Computed values

| Formula | Space group | Method | Result |
|---|---|---|---|
| HfZrO4 | P-4m2 | optB88-vdW | unit cell volume (6 atoms) 68.37 Å³; volume per atom 11.39 Å³ |
| orthorhombic B2 Ce1 Ru1 | No. 62 | r2SCAN | unit cell volume (Z = 4) 204.8 Å³ |